monoclinic Co5Ga4Bi2 (C2/m) | r²SCAN | unit cell volume 350.5 Å³ | number of atoms in the cell 22 | volume per atom 15.93 Å³
K2ClBr (R-3m) | MACE-MPA-0+D3(BJ) (machine-learned potential) | unit cell volume (hexagonal axes) 397.7 Å³ | number of formula units Z 3
RbAu3Te2 (P-3m1) | r²SCAN | unit cell volume 204.8 Å³ | number of formula units Z 1 | volume per atom 34.14 Å³
cubic Gd2IrTl2 (Pn-3m) | r²SCAN | unit cell volume 282.5 Å³ | number of formula units Z 2 | volume per atom 28.25 Å³
tetragonal ordered Sc0.5Ga0.5BN2 (P-42m) | PET-OMat-S (machine-learned potential) | unit cell volume 73.24 Å³ | number of atoms in the cell 8
orthorhombic BeB2C2 (Pbcn) | r²SCAN | unit cell volume (20 atoms) 167.6 Å³ | volume per atom 8.380 Å³
rhombohedral Ru3Cu3Al2 (R-3m) | MACE-MPA-0 (machine-learned potential) | unit cell volume (hexagonal axes, 24 atoms) 325.4 Å³
trigonal GaAl2N3 (P3m1) | PET-OMAD-S (machine-learned potential) | unit cell volume 129.3 Å³ | number of formula units Z 2
tetragonal Au12Zn3Sn (P4/mmm) | GGA-PBEsol | unit cell volume (16 atoms) 268.6 Å³
trigonal Ti7Ge2N10 (P-3m1) | r²SCAN | unit cell volume 193.8 Å³ | number of formula units Z 1 | volume per atom 10.20 Å³
Ba4Te3O (Pm-3m) | GGA-PBEsol | unit cell volume (Z = 1) 304.6 Å³
hcp zirconium | GGA-PBEsol | unit cell volume 44.86 Å³ | number of atoms in the cell 2
orthorhombic Pd5Au (Cmmm) | PET-OMat-S (machine-learned potential) | unit cell volume 188.9 Å³ | number of atoms in the cell 12
monoclinic Sr2Hf3O8 (C2/m) | r²SCAN | unit cell volume (Z = 2) 393.9 Å³
ZB indium(III) phosphide | PET-MAD-S 1.6 (machine-learned potential) | unit cell volume (Z = 4) 205.7 Å³ | volume per atom 25.72 Å³
triclinic ordered Al0.75Ga0.25PS3Se (P1) | SevenNet-0+D3(BJ) (machine-learned potential) | unit cell volume (24 atoms) 530.4 Å³
monoclinic CoGeMo2Se6 (P21/c) | r2SCAN+rVV10 | unit cell volume 1588 Å³ | number of formula units Z 8 | volume per atom 19.85 Å³
CeLaFe2Ge2 (P4mm) | GGA-PBEsol | unit cell volume 114.5 Å³ | number of formula units Z 1 | volume per atom 19.09 Å³
orthorhombic MgIn4ON4 (Pmn21) | r2SCAN+rVV10 | unit cell volume (20 atoms) 296.8 Å³
tetragonal FeNiSi4 (I41/amd) | r²SCAN | unit cell volume (Z = 4) 305.8 Å³ | volume per atom 12.74 Å³
rhombohedral CeCr2VO6 (R3) | r2SCAN+U | unit cell volume (hexagonal axes, 30 atoms) 330.3 Å³
LuCuCo2O4 (P-3m1) | r2SCAN+U | unit cell volume (Z = 1) 104.8 Å³ | volume per atom 13.10 Å³
hexagonal HfZrN2 (P-6m2) | SevenNet-l3i5 (machine-learned potential) | unit cell volume 47.89 Å³ | number of formula units Z 1 | volume per atom 11.97 Å³
hexagonal BaHgO2 (P-6m2) | HSE | unit cell volume (Z = 1) 92.68 Å³
tetragonal NbPt3 (P4/mmm) | HSE | unit cell volume (Z = 1) 62.36 Å³ | volume per atom 15.59 Å³
Pd4Au5 (I4/mmm) | r²SCAN | unit cell volume (Z = 2) 293.6 Å³
monoclinic NiAs2 (nickel diarsenide) (C2/c) | r²SCAN | unit cell volume 211.8 Å³ | number of atoms in the cell 12
rhombohedral Tl2O (thallous oxide) (R-3m) | vdW-DF-cx | unit cell volume (hexagonal axes) 404.8 Å³ | number of formula units Z 6
tetragonal CaMn4Al8 (I4/mmm) | GGA-PBEsol | unit cell volume (Z = 2) 382.2 Å³ | volume per atom 14.70 Å³
monoclinic Cu2SbNS8 (C2) | rVV10 | unit cell volume (24 atoms) 554.6 Å³ | volume per atom 23.11 Å³
TaAu (Cmme) | SCAN+rVV10 | unit cell volume 136.2 Å³ | number of formula units Z 4
trigonal La2Se3 (lanthanum sesquiselenide) (P-3m1) | r²SCAN | unit cell volume (Z = 1) 152.2 Å³